When a V(Se) center in beta-InSe is calculated with r2SCAN+rVV10 with HSE06 band edges, the number of singly occupied orbitals in the 0 charge state is 0.00 and the number of singly occupied orbitals in the -1 charge state is 1.

When NaAc2NbO6 (P21/c, No. 14) is calculated with r²SCAN, the effective electron mass in the b direction is 1.6 m_e, the electron m* at 23° relative to [101] is 2.9 m_e and the electron m* at 12° relative to [10−1] is 4.3 m_e.

We ran r²SCAN on Hf3Te (I-4, No. 82) and found that its E_f is -0.40 eV atom⁻¹.

When Li2GaH5 (I41/amd, No. 141) is calculated with r²SCAN, the minimum gallium–hydrogen bond distance d_min is 1.58 Å and the minimum lithium–hydrogen bond distance d_min is 1.98 Å.

When a V(As) center in ZnAlAsS (R3m, No. 160) (in the growth limit that most favours this defect) is calculated with r2SCAN with HSE06 band edges (remark: further charges may be stable), the formation energy in the -3 charge state with the Fermi level at the valence band maximum is 9.26 eV.

When TbPS (Pnma) is calculated with r²SCAN, the principal EFG component Vzz at the P site is -11.3 ×10²¹ V/m² and the η of the EFG at P is 0.60.

When Na4La3AcSe8 (R-3m) is calculated with r2SCAN+rVV10, the formation energy relative to the convex hull is 3 meV/atom, the crystal binding energy relative to isolated atoms is 4.67 eV atom⁻¹, the crystal density is 4.97 g/cm^3 and the E_form (SOC) is -2.007 eV atom⁻¹.

When Sc2AgSn4 (I4/mmm, No. 139) is calculated with r²SCAN, the ħω_p (intraband, unscreened) is 5.41 eV, the minimum unscreened ħω_p over polarizations is 4.58 eV, the position of the lowest plasmon resonance is 13.83 eV, the plasmonic figure of merit −ε′/ε″ at 633 nm is 0.23, the solar-weighted absorptance of an optically thick sample is 37 % and the daylight transmittance of a 10 nm film is 20 %.

When TaMo6 (R-3m, No. 166) is calculated with PET-OMat-S (machine-learned potential), the softest optical mode frequency at q = 0 (negative if unstable) is 146.1 1/cm.

When La4CoGa2 (P21/m, No. 11) is calculated with r²SCAN, the Js is 0.031 T and the Fermi-level spin polarization is 22 %.

We ran r2SCAN+rVV10 with HSE06 band edges on hexagonal GaN(0001)A covered by Ti5Al2C3(0001), lattice match 2 (remark: this method failed a lab check: a barrier's change between two metals on one substrate) and found that its Ec − EF at the interface is 1.63 eV and its EF − Ev at the interface is 1.57 eV.

We ran r2SCAN+rVV10 on Ag(111) on TiSi(001) (FeB structure) and found that its work of separation (WoS) is 2.10 J/m2, its interfacial work of adhesion (bounded above by 2γ of the metal) is 2.10 J/m2, its contact angle (CA) is 46 ° and its interfacial separation is 2.07 Å.

When Li2SnS3 (C2/c, No. 15) is calculated with r2SCAN + SOC, the σ/τ in the direction of maximum conductivity at zero doping and T = 900 K is 0.00026 ×10¹⁸ per Ω m s.

We ran r2SCAN+rVV10 on RbNa2Hg2Br7 (Imm2, No. 44) and found that its principal EFG component Vzz at the Rb site is 0.40 ×10²¹ V/m², its abs(CQ) for Rb is 1.28 MHz, its highest Rb NQR frequency is 0.642 MHz, its principal EFG component Vzz at the Na site is 0.64 ×10²¹ V/m² and its η of the EFG at Na is 0.89.

We ran r²SCAN on Mo3Cr2MnB4 (Amm2, No. 38) and found that its principal EFG component Vzz at the Cr site is 1.53 ×10²¹ V/m², its η of the EFG at Cr is 0.90, its abs(CQ) for Cr is 5.54 MHz, its highest Cr NQR frequency is 3.12 MHz, its principal EFG component Vzz at the Mn site is 0.83 ×10²¹ V/m² and its η of the EFG at Mn is 0.94.

When Li4Zn(NH2)6 (C2221, No. 20) is calculated with r²SCAN, the elastic tensor component C44 is 16.9 GPa, the elastic tensor component C55 is 13.7 GPa and the elastic tensor component C66 is 15.9 GPa.

We ran r²SCAN on HfIrCu4 (F-43m, No. 216) and found that its principal EFG component Vzz at the Hf site is 0.00 ×10²¹ V/m², its principal EFG component Vzz at the Ir site is 0.00 ×10²¹ V/m², its principal EFG component Vzz at the Cu site is 0.24 ×10²¹ V/m², its η of the EFG at Cu is 0.00, its abs(CQ) for Cu is 1.28 MHz and its highest Cu NQR frequency is 0.640 MHz.

When Cr4Mo3 (C2/m, No. 12) is calculated with GGA-PBEsol, the E_f is 0.10 eV atom⁻¹.

When RbBeRhSe3 (Cmcm, No. 63) is calculated with r2SCAN shifted to the HSE06 gap, the calculated absorption onset relative to the band gap is 0.01 eV, the direct optical absorption onset E_onset at 10 μm⁻¹ is 1.04 eV, the 589 nm absorption coefficient due to k-conserving transitions is 22 per μm and the theoretical maximum power conversion efficiency of a 0.5 μm thick solar cell from direct absorption is 31.3 %.

We ran r2SCAN+rVV10 on BaSrCa2Sb2O (I4mm, No. 107) (T = 300 K) and found that its lattice thermal conductivity is 4.0 W/m-K, its isotopically pure lattice thermal conductivity is 4.0 W/m-K, its phonon thermal conductivity κph in grains of size 100 nm is 2.6 W/m-K, its thermal diffusivity due to phonons is 2.9 mm²/s, its CV per unit volume is 1.36 MJ/(m³ K) and its mode-heat-capacity-weighted average anharmonic linewidth as a percentage of frequency is 2.4.

When SrEuSi2N4 (I-4, No. 82) is calculated with r²SCAN, the abs(CQ) for Eu is 346 MHz, the highest Eu NQR frequency is 104 MHz, the principal EFG component Vzz at the N site is 2.37 ×10²¹ V/m², the η of the EFG at N is 0.82, the abs(CQ) for N is 1.17 MHz and the highest N NQR frequency is 1.12 MHz.

When MgInN (P4/nmm, No. 129) is calculated with r2SCAN+rVV10, the electronic density of states near the Fermi level (within about 0.2 eV) is 0.532 states/eV per atom.

When ZnAs (Pbca) is calculated with HSE, the calculated smallest direct gap is 1.42 eV.

We ran r²SCAN on NiPtCu6 (P4/mmm, No. 123) and found that its maximum ρλ over the transport axes is 9.02 ×10⁻¹⁶ Ω m².